Calculated properties

intermetallic ScPd8Cu2 (C2/m, No. 12) was studied in r²SCAN, where its states at the Fermi level equals 0.61 per eV per atom.